Calculated properties

r2SCAN+rVV10 run on La4Bi2SbN2 (C2/m, monoclinic) finished: states at the Fermi level = 0.14 per eV per atom
r2SCAN+rVV10 run on amorphous silicon germanium calcium oxide (Ge/(Si+Ge+Ca) = 0.1, Ca/(Si+Ge+Ca) = 0.08) (remark: a learned potential made the glass; the cells have voids) finished: electronic dielectric constant = 2.28, static dielectric constant = 4.70
Meep, on r2SCAN+rVV10 with the gap of HSE06 run on IrTe3 (Pnnm, orthorhombic) finished: wire-grid extinction ratio at 365 nm = 42.8 dB, wire-grid transmittance at 365 nm = 62 %
DFT (PBEsol) run on ordered MgS0.5Se0.5 (P-4m2, tetragonal), (100) in-plane biaxial strain of +1% finished: lowest optical phonon at the zone centre (negative if imaginary) = 96.61 cm⁻¹, mean lattice thermal conductivity at 300 K = 15.58 W/(m K), lattice thermal conductivity across the c axis at 300 K = 16.83 W/(m K), lattice thermal conductivity along the c axis at 300 K = 13.08 W/(m K), mean lattice thermal conductivity at 300 K with a single isotope of each element = 16.50 W/(m K)
r2SCAN+U run on K2MnNb6Cl18 (R-3, rhombohedral), 300 K finished: lattice thermal conductivity = 0.62 W/(m K), isotopically pure lattice thermal conductivity = 0.63 W/(m K), lattice thermal conductivity in 100 nm grains = 0.53 W/(m K), lattice thermal diffusivity = 0.37 mm²/s, isochoric heat capacity = 1.66 MJ/(m³ K), heat capacity weighted anharmonic linewidth percent of frequency = 5.2
r2SCAN+rVV10 shifted to the HSE06 gap run on C34H31NO2 (P1, triclinic) finished: refractive index at 589 nm (at 36° from b) = 1.76, refractive index at 589 nm (at 42° from c) = 1.82, refractive index at 589 nm (at 35° from a) = 1.92
DFT (r2SCAN) run on VFe14Zn (Cmmm, orthorhombic) finished: magnetic moment = 2.1 μB per atom
DFT (r2SCAN) run on ZnGePAs (R3m), at 1 GPa finished: lowest optical phonon at the zone centre (negative if imaginary) = 69.20 cm⁻¹
r2SCAN with HSE06 band edges run on BaMoO4 (P2_1/m, monoclinic), hydrogen interstitial (H_i), in the growth regime where the defect forms most readily (remark: further charges may be stable) finished: formation energy with Fermi level at valence band top (charge +1) = -2.08 eV, formation energy with Fermi level at valence band top (charge 0) = 2.06 eV, formation energy with Fermi level at valence band top (charge -1) = 5.89 eV
hybrid DFT (HSE06) run on LaAuZnSb2 (P3m1, trigonal) finished: bulk modulus = 57 GPa
DFT (r2SCAN) run on AgCoCr4Se8 (F-43m) (remark: without LO-TO splitting) finished: highest zone-center phonon = 277 cm⁻¹
DFT (r2SCAN) run on Fe2CoRh6 (Fmmm, orthorhombic) finished: mean Bader basin volume (Fe) = 10.1 Å³, mean Bader basin volume (Co) = 10.6 Å³, mean Bader basin volume (Rh) = 14.7 Å³
G₀W₀@r2SCAN (with r2SCAN's spin-orbit coupling added) run on SrLaAlO4 (I4mm, tetragonal) finished: computed least direct gap by G0W0 with spin-orbit coupling = 5.67 eV, computed excess of the least direct gap over the band gap by G0W0 with spin-orbit coupling = 0.22 eV
DFT (r2SCAN) run on AuGe5Se4 (I4/mmm, tetragonal) finished: wavelength (dip in reflectance) = 450 nm, reflectance (dip in reflectance) = 68 %
r2SCAN+rVV10 run on I4/m CsAgO(110) on Pm-3m PbTiO3(110) finished: shortest distance across = 2.30 Å, interface dipole = -2.30 eV
DFT (r2SCAN) run on Y2Zn3Si (Pmc21) finished: interband ε2 (0.5 eV) = 38, interband ε2 (0.75 eV) = 48, interband ε2 (1 eV) = 30, interband ε2 (1.25 eV) = 36, interband ε2 (1.5 eV) = 28, interband ε2 (2 eV) = 20
r2SCAN with HSE06 band edges run on LiNbO3-type ZnGeO3, lithium-on-zinc substitution (Li_Zn) (remark: further charges may be stable) finished: zero phonon line (electron capture at charge 0) = 3.00 eV, relaxation energy (electron capture at charge 0) = 0.78 eV, mean phonon energy (electron capture at charge 0) = 62 meV, lower bound on the Huang Rhys factor (electron capture at charge 0) = 12.5, classical barrier to nonradiative capture (electron capture at charge 0) = 1.59 eV, emission peak if radiative (electron capture at charge 0) = 2.22 eV
DFT (r2SCAN) run on Zr3Fe8Sn (R3m, rhombohedral) finished: elastic constant (C11) = 261 GPa, elastic constant (C12) = 95.1 GPa, elastic constant (C13) = 83.0 GPa, elastic constant (C33) = 263 GPa, elastic constant (C44) = 72.0 GPa, elastic constant (C14) = -13.0 GPa
DFT (r2SCAN) run on (103)-oriented CuFe4AlS8 surface (P-4, tetragonal) finished: surface energy = 0.6 J/m²
HSE12+SOC run on (010)-oriented CsPdCl3 surface (Ibam, orthorhombic), thickness t = 13.6 Å finished: computed smallest direct gap = 3.776 eV
DFT (r2SCAN) run on LiSrC3O3N3 (C2/c, monoclinic), 300 K finished: frequency below which heat is carried in 100 nm grains (50%) = 67 cm-1, frequency below which heat is carried in 100 nm grains (90%) = 171 cm-1
hybrid DFT (HSE06) run on MgBeZn2S4 (R3m, rhombohedral) finished: formation energy = -1.1 eV per atom
hybrid DFT (HSE06) run on InGaSe3 (Cmc2_1, orthorhombic) finished: computed layer band gap = 2.18 eV
r2SCAN shifted to the HSE06 gap + spin-orbit coupling run on Tl2BiInCl6 (R3, rhombohedral) finished: computed onset above band gap = 0.07 eV, onset of direct absorption at 10 per μm = 2.53 eV, direct absorption at 589 nm = 0.00 per μm, efficiency of an ideal solar cell 0.5 μm thick by direct absorption = 17.3 %
r2SCAN+rVV10 run on Rb2KAgCl4 (Cmcm) finished: formation energy = -1.8 eV per atom
r2SCAN and r2SCAN+rVV10 run on Sr4BiSbO (I4mm, tetragonal) finished: largest Pockels coefficient = 2.03 pm/V, largest n3r = 44.0 pm/V, largest n3r over the permittivity along the field = 2.47 pm/V
DFT (r2SCAN) run on Ti2PdZn (I4/mmm, tetragonal) finished: states at the Fermi level = 0.79 per eV per atom
DFT (r2SCAN) run on TiMoZn2 (P4/mmm) finished: interband ε2 (3 eV) = 21, interband ε2 (5 eV) = 5.5
MACE-MPA-0 (machine-learned potential) run on InCu3Se2 (C2/m, monoclinic) finished: formation energy = -0.2 eV per atom
BLYP run on orthorhombic Ba2SiO4 finished: computed band gap = 4.6 eV
r2SCAN + spin-orbit coupling run on cubic pyrochlore Y2Ge2O7, valence-band holes finished: Seebeck coefficient at 300 K (doping 1e+18 per cm³) = 771 μV/K, Seebeck coefficient at 300 K (doping 1e+19 per cm³) = 573 μV/K, Seebeck coefficient at 300 K (doping 1e+20 per cm³) = 375 μV/K, Seebeck coefficient at 300 K (doping 1e+21 per cm³) = 182 μV/K
r2SCAN with HSE06 band edges run on CuAlGeS4 (I-4, tetragonal), germanium monovacancy (V_Ge), in the growth regime where the defect forms most readily (remark: further charges may be stable) finished: formation energy with Fermi level at valence band top (charge -4) = 11.85 eV